Computed values

At the r²SCAN level, LaTc3O12 (R3c) shows an electron density-of-states effective mass of 6.2 mₑ, a NC (300 K) of 3.9e+20 cm⁻³, an energy separation to the next conduction band of 0.00 eV, a hole effective mass mp* of 24 mₑ, a valence-band density-of-states effective mass of 22 mₑ and an effective density of states in the valence band at 300 K of 2.5e+21 cm⁻³.
According to HSE, Ca3Cd2Sb4 (C2/m, No. 12) has a formation enthalpy of -0.76 eV atom⁻¹.
At the r2SCAN+U level, RbMgCrF6 (Imma, No. 74) shows an electron effective mass along b of 0.89 mₑ.
According to r2SCAN+rVV10, TaZr2S2Se4 (P3m1) has a calculated electronic band gap of 0.00 eV.
According to r²SCAN, PtCu5Au6 (Immm, No. 71) has a CIE L* of 83, a redness (a*) of 0.00, a b* of 9 and a C*ab of 9.
According to r²SCAN, ScMgAg2 (P4/mmm, No. 123) has a Mg–Ag nearest-neighbor distance of 2.91 Å and a Sc–Ag nearest-neighbor distance of 2.93 Å.
At the r²SCAN level, Co2NiPd8 (C2/m, No. 12) shows a Co 3d contribution to N(EF) in states per eV per Co atom of 0.75, a Ni 3d contribution to N(EF) in states per eV per Ni atom of 1.33 and a Pd 4d contribution to N(EF) in states per eV per Pd atom of 0.49.
As measured, Ag2ZnSiS4 (Pc) has a density of 4.366 g/cm³ (monoclinic, calculated from X-ray cell). At the r²SCAN level, Ag2ZnSiS4 (Pc) shows an energy above the hull (EAH) of 0.0 meV/atom, an E_coh of 3.58 eV atom⁻¹ and a ρ of 4.36 g/cm^3.
According to LDA+SOC, AuIn2AsTe2 (I-4m2) has a bulk modulus of 56 GPa.
According to r²SCAN, Ti at the vanadium position in scheelite-type LuVO4 (I41/a, No. 88) (1 in 4) has a total magnetic moment per cell of 1 μ_B and a maximum spin magnetic moment on a single atom of 0.159 μ_B.
At the HSE06+D3 level, a neutral vacancy on the Se sublattice in HfOsWSe6 (P1, No. 1) (Se-rich) shows a formation energy E_f of 3.21 eV.
According to HSE, the (010) (H3O)2ZrF6 surface (C2/c, No. 15) (outermost layer 2 H, subsurface 2 F, from the bulk band edges) has an E_vac − E_CBM of 1.68 eV.